Simulation summary

We ran r²SCAN+U on VTi3O8 (C222) (remark: the magnetic order is undecided) and found that its net magnetic moment is 1.00 μB/formula unit. When TiSc2MgS6 (R-3) is calculated with r²SCAN, the net moment per formula unit is 0.00 μB. When NiCo7 (P-6m2) is calculated with GGA-PBE, the net magnetic moment is 11.95 μB per formula unit. When Ba2SrMoO6 (P21/c) is calculated with r²SCAN+U, the magnetic moment is 0.00 μB/formula unit. When CoFeSi2 (Cm) is calculated with r²SCAN, the magnetic moment is 0.00 μB/formula unit. When FeCl2 (ferrous chloride) (I-42d) is calculated with r²SCAN+U, the net magnetisation per formula unit is 0.00 μ_B. We ran r²SCAN on WB2 (Pmmn) and found that its net moment is 0.00 μB/formula unit. When OsK3Br2F6 (C2/m) is calculated with r²SCAN, the magnetic moment is 0.00 μB per formula unit. When AlLa4LiO8 (Cmmm) is calculated with r²SCAN, the magnetic moment is 0.00 μB/formula unit. When AlNi8 (I4/mmm) is calculated with r²SCAN, the total magnetic moment per formula unit is 4.07 μB. When BiPdCo2 (P4/nmm) is calculated with r²SCAN+rVV10 (remark: the magnetic order is undecided), the total spin moment is 0.00 μB per formula unit. We ran r²SCAN on RuCo (R-3m) (remark: another spin order may be lower) and found that its magnetic moment per formula unit is 2.25 μB. We ran GGA-PBEsol on PtPdSrH3 (I4mm) and found that its total spin moment per formula unit is 0.00 μB. When K2BrCl5 (P21/c) is calculated with r²SCAN+rVV10, the total magnetic moment per formula unit is 0.00 μB. We ran r²SCAN on Cr2LiN2 (I4/mmm) and found that its total magnetic moment is 0.00 μB/formula unit. When Pb2Li2O3 (I213) is calculated with HSE, the net magnetic moment is 0.00 μB per formula unit. When Y2Si3O3N4 melilite is calculated with r²SCAN, the total magnetic moment is 0.00 μB/formula unit. When BeNi2LiSi2 (P-3m1) is calculated with r²SCAN, the net magnetic moment is 0.00 μB per formula unit. When In2Au15Cu2Nb (Pm) is calculated with HSE, the net moment is 0.00 μB/formula unit. We ran r²SCAN+U on Cr2YCaO8 (F222) and found that its total spin moment is 1.00 μB/formula unit. We ran r²SCAN on Pd6RhMg (P4/mmm) and found that its net magnetisation per formula unit is 2.63 μ_B. When MgNaP (P4/nmm) is calculated with r²SCAN, the total moment μ_tot is 0.00 μB per formula unit. When AlHg7Cu16LaSi7Te32 (P-42m) is calculated with HSEsol, the total magnetic moment is 0.00 μB per formula unit. When Sn2Cu9Y (P4/mbm) is calculated with r²SCAN, the net moment is 0.00 μB/formula unit.